DFT results

rev-vdW-DF2 predicts that 2H-MoSSe has a shear modulus (Hill average) of 39.10 GPa, a Young's modulus (Hill average) of 93.68 GPa, an elastic constant C11 of 175.9 GPa, an elastic constant C12 of 5.99 GPa, an elastic constant C13 of 25.10 GPa and an elastic constant C33 of 54.95 GPa.
AM05 predicts that cubic AgBaBiSr (F-43m) has a shear modulus (Hill average) of 21.16 GPa, a Young's modulus (Hill average) of 52.34 GPa, an elastic constant C11 of 63.84 GPa, an elastic constant C12 of 17.77 GPa, an elastic constant C44 of 20.00 GPa and a Poisson's ratio (Hill average) of 0.237.
DFT (PBEsol) gives monoclinic AuClCsF<sub>2</sub> (C2/m) a shear modulus (Hill average) of 3.36 GPa, a Young's modulus (Hill average) of 9.08 GPa, a Poisson's ratio (Hill average) of 0.351, a longitudinal speed of sound in a polycrystal of 1.718 km/s, a transverse speed of sound in a polycrystal of 0.824 km/s and an elastic Debye temperature of 91.91 K.
DFT-LDA gives cubic Cu<sub>3</sub>V (Pm-3m) (remark: doubtful) a shear modulus (Hill average) of 53.00 GPa, a Young's modulus (Hill average) of 144.1 GPa, a Poisson's ratio (Hill average) of 0.359, a longitudinal speed of sound in a polycrystal of 5.356 km/s, a transverse speed of sound in a polycrystal of 2.509 km/s and an elastic Debye temperature of 368.2 K.
MACE-MPA-0 (machine-learned potential) predicts that trigonal GePb<sub>3</sub>Sn<sub>2</sub> (P3m1) has a shear modulus (Hill average) of 8.68 GPa, a Young's modulus (Hill average) of 23.77 GPa, an elastic constant C11 of 42.94 GPa, an elastic constant C12 of 25.49 GPa, an elastic constant C13 of 23.49 GPa and an elastic constant C33 of 42.13 GPa.
PET-MAD-S 1.6 (machine-learned potential) predicts that tetragonal ordered Ta<sub>0.2</sub>Nb<sub>0.8</sub> (I4/m) has a shear modulus (Hill average) of 17.71 GPa, a Young's modulus (Hill average) of 50.43 GPa, an elastic constant C11 of 135.4 GPa, an elastic constant C12 of 100.8 GPa, an elastic constant C13 of 96.07 GPa and an elastic constant C33 of 140.9 GPa.
r2SCAN meta-GGA gives monoclinic As<sub>2</sub>NbP<sub>2</sub>V (Cm) a shear modulus (Hill average) of 105.7 GPa, a Young's modulus (Hill average) of 254.5 GPa, a Poisson's ratio (Hill average) of 0.204, a longitudinal speed of sound in a polycrystal of 6.804 km/s, a transverse speed of sound in a polycrystal of 4.151 km/s and an elastic Debye temperature of 541.2 K.
PET-OMat-S (machine-learned potential) predicts that BaCo2F6 (P-31m) has a shear modulus (Hill average) of 19.95 GPa, a Young's modulus (Hill average) of 53.92 GPa, an elastic constant C11 of 88.29 GPa, an elastic constant C12 of 52.01 GPa, an elastic constant C13 of 47.13 GPa and an elastic constant C33 of 78.05 GPa.
PET-OMAD-S (machine-learned potential) gives tetragonal calcium magnesium silicide (P4/nmm) a shear modulus (Hill average) of 37.76 GPa, a Young's modulus (Hill average) of 89.99 GPa, an elastic constant C11 of 106.3 GPa, an elastic constant C12 of 9.75 GPa, an elastic constant C13 of 28.44 GPa and an elastic constant C33 of 91.96 GPa.
SevenNet-0 (machine-learned potential) gives tetragonal AsHf<sub>4</sub>Ni (P4/mcc) a shear modulus (Hill average) of 37.19 GPa, a Young's modulus (Hill average) of 102.6 GPa, an elastic constant C11 of 174.2 GPa, an elastic constant C12 of 127.0 GPa, an elastic constant C13 of 112.1 GPa and an elastic constant C33 of 238.3 GPa.
PET-OMat-S (machine-learned potential) gives tetragonal iron disilicide (P4<sub>2</sub>/mnm) a shear modulus (Hill average) of 57.87 GPa, a Young's modulus (Hill average) of 151.7 GPa, an elastic constant C11 of 188.4 GPa, an elastic constant C12 of 168.2 GPa, an elastic constant C13 of 63.17 GPa and an elastic constant C33 of 238.5 GPa. Experimentally, FeSi2 (Cmce) has a Young's modulus of 205 GPa.
CHGNet 0.3.0 (machine-learned potential) gives monoclinic GeNb<sub>2</sub>O<sub>8</sub>Sr (C2/m) a shear modulus (Hill average) of 20.32 GPa, a Young's modulus (Hill average) of 53.13 GPa, a Poisson's ratio (Hill average) of 0.307, a longitudinal speed of sound in a polycrystal of 4.190 km/s, a transverse speed of sound in a polycrystal of 2.210 km/s and an elastic Debye temperature of 293.4 K.
r2SCAN meta-GGA predicts that hexagonal gadolinium fluoride (P6<sub>3</sub>/m) has a shear modulus (Hill average) of 33.47 GPa, a Young's modulus (Hill average) of 86.58 GPa, an elastic constant C11 of 89.48 GPa, an elastic constant C12 of 51.84 GPa, an elastic constant C13 of 47.97 GPa and an elastic constant C33 of 176.9 GPa.
SevenNet-l3i5 (machine-learned potential) gives HfNb4N5 (I4/m) a shear modulus (Hill average) of 93.01 GPa, a Young's modulus (Hill average) of 251.7 GPa, an elastic constant C11 of 406.0 GPa, an elastic constant C12 of 233.7 GPa, an elastic constant C13 of 182.0 GPa and an elastic constant C33 of 578.4 GPa.
PET-OMat-S (machine-learned potential) predicts that orthorhombic HfN<sub>4</sub>Y<sub>3</sub> (Cmmm) has a shear modulus (Hill average) of 133.7 GPa, a Young's modulus (Hill average) of 321.7 GPa, a Poisson's ratio (Hill average) of 0.203, a longitudinal speed of sound in a polycrystal of 6.885 km/s, a transverse speed of sound in a polycrystal of 4.205 km/s and an elastic Debye temperature of 577.0 K.
MACE-MPA-0 (machine-learned potential) gives orthorhombic AlCuW (Imma) a shear modulus (Hill average) of 94.03 GPa, a Young's modulus (Hill average) of 246.4 GPa, a Poisson's ratio (Hill average) of 0.310, a longitudinal speed of sound in a polycrystal of 5.525 km/s, a transverse speed of sound in a polycrystal of 2.899 km/s and an elastic Debye temperature of 404.7 K.
PET-OMat-S+D3(BJ) (machine-learned potential) predicts that rhombohedral AlAs<sub>3</sub>Ga<sub>3</sub>Sb (R3m) has a shear modulus (Hill average) of 35.41 GPa, a Young's modulus (Hill average) of 89.19 GPa, an elastic constant C11 of 114.9 GPa, an elastic constant C12 of 38.02 GPa, an elastic constant C13 of 31.01 GPa and an elastic constant C33 of 126.0 GPa.
DFT (PBEsol) predicts that monoclinic BaC<sub>2</sub>N<sub>2</sub>Se<sub>2</sub> (C2/c) has a shear modulus (Hill average) of 8.86 GPa, a Young's modulus (Hill average) of 22.99 GPa, a Poisson's ratio (Hill average) of 0.297, a longitudinal speed of sound in a polycrystal of 2.900 km/s and a transverse speed of sound in a polycrystal of 1.559 km/s.
DFT (PBEsol) predicts that scheelite-type strontium tungstate has a shear modulus (Hill average) of 31.87 GPa, a Young's modulus (Hill average) of 83.26 GPa, an elastic constant C11 of 119.8 GPa, an elastic constant C12 of 64.60 GPa and an elastic constant C13 of 44.21 GPa.
SevenNet-l3i5 (machine-learned potential) gives cubic AlOSr<sub>3</sub> (Pm-3m) a shear modulus (Hill average) of 21.17 GPa, a Young's modulus (Hill average) of 53.69 GPa, an elastic constant C11 of 67.11 GPa, an elastic constant C12 of 24.38 GPa, an elastic constant C44 of 21.04 GPa and a Poisson's ratio (Hill average) of 0.268.
PET-OMat-S+D3(BJ) (machine-learned potential) gives Ag4Zn2Si2Se3S5 (P1) a shear modulus (Hill average) of 17.92 GPa, a Young's modulus (Hill average) of 49.07 GPa, a highest zone-centre vibration of the computed cell of 510.7 cm⁻¹, an energy of mixing from Ag2ZnSiS4 and Ag2ZnSiSe4 in the Pmn21 structure of -0.165 meV/atom, a Poisson's ratio (Hill average) of 0.369 and a longitudinal speed of sound in a polycrystal of 4.212 km/s.
SevenNet-l3i5 (machine-learned potential) gives cubic Ca<sub>2</sub>Pt (Fm-3m) a shear modulus (Hill average) of 14.47 GPa, a Young's modulus (Hill average) of 38.96 GPa, an elastic constant C11 of 60.90 GPa, an elastic constant C12 of 28.64 GPa, an elastic constant C13 of 37.37 GPa and an elastic constant C33 of 52.71 GPa.
DFT (PBEsol) predicts that Ti5Cu2Ni (I4/mmm) has a shear modulus (Hill average) of 26.98 GPa, a Young's modulus (Hill average) of 76.12 GPa, a highest zone-centre vibration of the computed cell of 256.1 cm⁻¹, a Poisson's ratio (Hill average) of 0.411, a longitudinal speed of sound in a polycrystal of 5.345 km/s and a transverse speed of sound in a polycrystal of 2.082 km/s.
MACE-MPA-0 (machine-learned potential) predicts that monoclinic ordered MgSe<sub>0.5</sub>Te<sub>0.5</sub> (Cm) (Cm-ordered) has a shear modulus (Hill average) of 14.50 GPa, a Young's modulus (Hill average) of 38.80 GPa, a highest zone-centre vibration of the computed cell of 273.9 cm⁻¹, an energy relative to the P3m1 order of -4.129 meV/atom, a Poisson's ratio (Hill average) of 0.338 and a longitudinal speed of sound in a polycrystal of 4.141 km/s.